First-principles data

[PET-OMat-S (machine-learned potential)] Ti2Co3Cu (space group R-3m, no. 166): average volume per atom = 13 Å³/atom
[AM05] Ga3AlAs4 (space group Amm2): average volume per atom = 23 Å³/atom
[r²SCAN+rVV10] Al4As2Se3 (space group Pc, no. 7): average volume per atom = 24 Å³/atom
[r2SCAN] Mg0.625Cu0.375O (space group Fm-3m, no. 225), random alloy (remark: The cell didn't keep the structure that is given, since it was strained by 6%, so its values are those of a distorted form): density ρ = 4.84 g cm⁻³
[r²SCAN+rVV10] C26H24Br2CoN4O8 (space group P-1, no. 2): VB1–VB2 splitting in the spin channel of the VBM = 0.04 eV, E_VBM − E_VBM(opposite spin) = 0.21 eV
[r2SCAN] Ho3CuSnS7 (space group P63): Ho 5d orbital occupancy per atom = 1.8, Cu 3d orbital occupancy per atom = 9.7, barycentre of the filled part of the Cu 3d band referenced to the valence band edge Ev = -1.74 eV, Sn 5s orbital occupancy per atom = 1.2, barycentre of the filled part of the Sn 5s band referenced to the valence band edge Ev = -8.72 eV, Sn 5p orbital occupancy per atom = 1.9
[r²SCAN with HSE06 band edges] CdBeSe2 (space group Pna2_1, no. 33), V_Be defect, in the growth that favours it most (remark: further charges may be stable): formation energy with the Fermi level at midgap = 0.89 eV
[r²SCAN+rVV10] C7H6Cl3NO3 (space group P2_12_12_1, no. 19): ΔHf = -0.4 eV atom⁻¹
[r2SCAN] ordered LaGa1.5Al1.5 (space group P-6m2, no. 187): DOS at EF = 0.31 per eV per atom
[r2SCAN] Ni0.58Zr0.35Si0.07 glass (remark: a learned potential made the glass; not converged): absolute thermoelectric power at room temperature = 4.8 μV/K
[r2SCAN] CuAlCr4Se8 (space group F-43m, no. 216), at 300 K: frequency below which phonons contribute 50% of κL in 100 nm grains = 59 1/cm, frequency below which phonons contribute 90% of κL in 100 nm grains = 127 1/cm
[r²SCAN shifted to the HSE06 gap] SrZnPuO5 (space group C2/c, no. 15): calculated onset energy in excess of the band gap Eg = 0.01 eV, optical absorption edge at 10 μm⁻¹ (direct transitions only) = 2.61 eV, 589 nm absorption coefficient due to k-conserving transitions = 0.00 per μm, ideal solar cell efficiency for a 0.5 μm thick absorber with direct absorption only = 10.0 %
[r2SCAN] Ba2PdPtZn6 (space group Fm-3m, no. 225): Ba 5p orbital occupancy per atom = 6.0, barium 5p band centre (filled states only, Fermi level at zero) = -14.40 eV, Pd 4d orbital occupancy per atom = 9.6, palladium 4d band centre (filled states only, Fermi level at zero) = -3.72 eV, Pt 5d orbital occupancy per atom = 9.4, platinum 5d band centre (filled states only, Fermi level at zero) = -3.76 eV
[r2SCAN] Sr2Ca2Pd3 (space group C2/m, no. 12): magnitude of e²qQ/h at the Ca site = 3.02 MHz, position of the highest-frequency peak in the calcium NQR spectrum = 0.643 MHz
[r²SCAN+rVV10] ZnSe2 (space group P42/m): net magnetic moment μ = 0.0 μ_B/atom
[r²SCAN+U] Mg2MnHfO6 (space group R3, no. 146), at 600 K: κph ∥ a = 4.5 W/m·K, κph ∥ b = 4.5 W/m·K, κph ∥ c = 4.4 W/m·K
[HSE06] La4PdAg3 (space group Pmm2, no. 25), neutral V_Ag defect (site 3 of 3), 32-atom cell: electronic DOS in a window of about ±0.4 eV centered on the Fermi energy = 0.823 states/eV per atom
[r²SCAN+rVV10] AcGaSe2 (space group P2_1/m, no. 11): valence-band separation Ev1 − Ev2 = 0.00 eV
[r²SCAN+rVV10 with HSE06 band edges] Co2Si(001) [Pnma]/LaYO3(001) [Pnma] stack (remark: this method failed a lab check: a barrier's change between two metals on one substrate): n-type Schottky barrier height = 2.74 eV, p-type Schottky barrier height = 3.61 eV
[HSE06] chalcopyrite CGSe (space group I-42d, no. 122), V_Cu defect: (0/−) charge transition level above the VBM = 0.05 eV, (0/−) charge transition level below the CBM = 1.37 eV
[r2SCAN] magnesium ditantalate (space group Pmn2_1, no. 31), at 600 K: median mean free path of heat-carrying phonons = 5.6 nm, median phonon group velocity (heat-carrying modes) = 2.9 km/s, median relaxation time of heat-carrying phonons = 1.8 ps
[r2SCAN] In3Al2P2Sb3 (space group R3m, no. 160), -1.5% biaxial strain in the (0001) plane: energy relative to the unstrained structure = 5.059 meV atom⁻¹, average in-plane stress (tensile positive) = -1.907 GPa
[r²SCAN+rVV10] NbN(100) [Fm-3m] on top of Li2Te(110) [Fm-3m]: minimum atom–atom distance between film and substrate = 2.11 Å, interface dipole = -0.539 eV
[r2SCAN] ScNi4Sn (space group F-43m, no. 216): ΔHf = -0.4 eV atom⁻¹
[r²SCAN+rVV10] Tl3U2NpSe6 (space group C2/m, no. 12): calculated smallest direct gap = 0.42 eV, calculated Eg^SOC = 0.18 eV
[r2SCAN] CuMnS2 (space group Pmma, no. 51): Re(ε) at 633 nm = 2.6, ε2 at 633 nm = 5.8
[r2SCAN] La8RuAu2 (space group C2/m, no. 12): interband part of Im ε(ω) at a photon energy of 0.5 eV = 91, interband part of Im ε(ω) at a photon energy of 0.75 eV = 61, interband part of Im ε(ω) at a photon energy of 1 eV = 50, interband part of Im ε(ω) at a photon energy of 1.25 eV = 38, interband part of Im ε(ω) at a photon energy of 1.5 eV = 29, interband part of Im ε(ω) at a photon energy of 2 eV = 20
[r²SCAN with HSE06 band edges] Si(111) covered by Hf5Si3, with segregated Y (remark: this method failed its lab check): n-type Schottky barrier height = 0.36 eV, p-type Schottky barrier height = 0.76 eV
[r²SCAN+rVV10] Bi2O2Se(101) [I4/mmm] on top of MgAl2C2(0001) [P-3m1]: work of separation W_sep = 0.80 J m⁻², minimum atom–atom distance between film and substrate = 1.85 Å
[r²SCAN+rVV10 with HSE06 band edges] Au(100) [Fm-3m]/ZnGa2Te4(100) [I-4] stack (remark: this method failed a lab check: a barrier's change between two metals on one substrate): n-type Schottky barrier height = 1.01 eV, p-type Schottky barrier height = 0.533 eV
[r2SCAN] Ba3In2Ga2 (space group Immm, no. 71): Ga–Ga nearest-neighbor distance = 2.53 Å, closest In–Ga contact distance = 2.83 Å, closest Ba–Ga contact distance = 3.59 Å
[HSE06] La2PdCuSi4 (space group Amm2, no. 38) (remark: doubtful: it includes the strain energy of another functional's geometry): ΔHf = -0.8 eV atom⁻¹